Calculated properties

According to r2SCAN+rVV10, TiSnO$_{3}$ (space group No. 11) (T/K = 300) has a median free path (heat carriers) of 15 nm, a median speed (heat carriers) of 2.5 km/s and a median lifetime (heat carriers) of 6.3 ps.